Crystal	Space group	System	Method	Result
Bi5Nb3O15	Pnc2	-	r2SCAN+rVV10 shifted to the HSE06 gap	theoretical optical absorption onset relative to Eg 1.46 eV; direct-transition absorption onset at α = 10 × 10⁴ cm⁻¹ 4.74 eV; direct-transition absorption coefficient α(589 nm) 0.00 per μm; maximum theoretical PV efficiency for a 0.5-micrometer-thick absorber (direct absorption only) 0.9 %
SrNi2Ir	R3m	-	r²SCAN	heat of formation -0.13 eV per atom
Y₅AgTe₄	I4/m	(1 1 0) facet, outermost layer Te, subsurface Y	r2SCAN+rVV10	specific surface energy 0.78 J/m2
MnP-type NiGe	-	-3% biaxial strain parallel to (001)	GGA-PBEsol	lowest optical phonon frequency at Γ (imaginary shown as negative) 104.7 cm⁻¹
CaSnTe2	R-3m	interstitial H	r2SCAN+rVV10, against HSE06's band edges	defect donor level below the conduction band edge 1.21 eV; acceptor level position above Ev 0.30 eV; trap depth of the deepest defect level, relative to the nearest band edge 0.30 eV; H⁺ interstitial formation energy at the valence band edge 1.71 eV
Ca₂Mg₂OF₆	Fd-3m	-	r²SCAN	shear elastic modulus 55 GPa; elastic modulus 138 GPa
Sc₃Pt₄Al₇	C2/m	-	r²SCAN	shear elastic modulus 47.3 GPa; elastic modulus 127 GPa; Poisson's ratio (μ) 0.34; mass per unit volume 7.71 g/cc; incompressibility K 129 GPa; universal elastic anisotropy index 0.55
CaAg₂Ge₂	I4/mmm	-	isotropic Eliashberg theory in r2SCAN	superconducting critical temperature Tc (isotropic Migdal–Eliashberg, r2SCAN, with any spin–orbit coupling correction) 0.0 K